First-principles data

Compound; Symmetry; Case; Functional; Remark; Result
orthorhombic Cs2MgSn3Se8; P212121, no. 19; -; r2SCAN+rVV10, corrected for spin-orbit coupling; -; energy of formation -0.9 eV per atom
rhombohedral Sc4Pt2AuZn; R-3m, no. 166; -; r²SCAN; -; "absorption of a small sphere in water (400 to 700 nm) 27 μm²/μm³; absorption of a small sphere in water (700 to 1350 nm) 7.2 μm²/μm³"
GeAsSe; C2/m; -; r2SCAN+rVV10 shifted to the HSE06 gap; -; "calculated onset above band gap 0.15 eV; direct absorption at 589 nm 5.9 per μm; efficiency of an ideal solar cell 0.5 μm thick by direct absorption 27.1 %"
rhombohedral Sr2O(CN2); R-3m, no. 166; manganese incorporated on the strontium sublattice (Mn(Sr)); r2SCAN with HSE06 band edges; -; "transition level above valence band (-2/-3) 4.77 eV; transition level below conduction band (-2/-3) 0.14 eV"
monoclinic Rb2SrPaSe4; P2/m, no. 10; -; r2SCAN+rVV10 shifted to the HSE06 gap; -; "calculated onset above band gap 0.35 eV; onset of direct absorption at 10 per μm 4.43 eV; direct absorption at 589 nm 0.00 per μm; efficiency of an ideal solar cell 0.5 μm thick by direct absorption 7.4 %"
ordered GaTe0.25Se0.25S0.5; -; atomically thin sheet; HSE06+D3(BJ); doubtful; ionization potential 6.0 eV
hexagonal Li2TaVSe4; P-6m2, no. 187; -; r²SCAN; -; "field gradient's asymmetry (V) 0.61; quadrupole coupling size (V) 3.95 MHz; highest NQR line (V) 0.815 MHz"
tetragonal CaMg4Cu2; P42/mnm, no. 136; -; r²SCAN; -; "field gradient Vzz (Mg) 0.83 ×10²¹ V/m²; field gradient's asymmetry (Mg) 0.80; quadrupole coupling size (Mg) 3.97 MHz; highest NQR line (Mg) 1.09 MHz; field gradient Vzz (Cu) 1.39 ×10²¹ V/m²; field gradient's asymmetry (Cu) 0.25"
RbLiPuTe3; Cmcm; -; r2SCAN+rVV10; -; "electron density of states mass 7.1 m_e; effective density of conduction states at 300 K 4.8e+20 per cm³; distance to the next conduction band of its spin 0.00 eV; hole mass 2.0 m_e; hole density of states mass 2.8 m_e; effective density of valence states at 300 K 1.2e+20 per cm³"
tetragonal Eu3S2F4; I4/mmm, no. 139; -; r²SCAN; -; density 6.43 g/cm³
hexagonal Rb3Nb2Br9; P63/mmc, no. 194; (10-10) slab, terminated by Br over half a layer of Rb and 4 Br; r2SCAN+rVV10; -; surface energy 0.2 J/m²
orthorhombic LiCoMnO4; Imma, no. 74; -; r2SCAN+U; -; volume 9 Å³ per atom